PBEsol+DMFT gives Nb6GaSn (space group Pm-3) a linear specific heat coefficient γ of 41.120 mJ/(mol K²).
r²SCAN predicts that CoRhSn4 (space group C2/c) has an energy above the convex hull of 137 meV per atom, a cohesive energy E_c of 3.94 eV per atom, a total DOS at the Fermi energy of 0.29 per eV per atom, a bare Sommerfeld coefficient of 4.14 mJ/(mol K²), a ρ of 8.29 g/cm3 and an E_form (SOC) of -0.064 eV per atom.